Within DFT-r2SCAN, hexagonal ThRu3B2 in P6/mmm, #191 is found to have a nearest-neighbour Ru–B distance of 2.21 Å and a minimum Th–Th interatomic distance of 3.08 Å.
tetragonal Sc2RhAl in P4/mmm, #123 was studied in DFT-r2SCAN, where its nearest-neighbour Sc–Rh distance equals 2.79 Å and its nearest-neighbour Sc–Al distance equals 2.92 Å.